trigonal titanium chromium selenide (TiCrSe2) (P-31m, trigonal)
functional: PET-OMat-S (machine-learned potential)
remark: doubtful: it relaxed to a cell whose proportions differ from the given one's by over 8%
unit cell volume: 217.6 Å³
number of atoms in the cell: 12

tetragonal La (I4/mmm, tetragonal)
functional: PBEsol
volume of the unit cell: 67.92 Å³
number of atoms in the cell: 2

rhombohedral O6TeTl6 (R-3, rhombohedral)
functional: PBE
cell volume V (hexagonal axes): 917.3 Å³
number of atoms in the cell: 39

orthorhombic lead thulium selenide (PbTm2Se4) (Pnma, orthorhombic)
functional: r²SCAN+rVV10
volume of the unit cell: 743.4 Å³
number of formula units Z: 4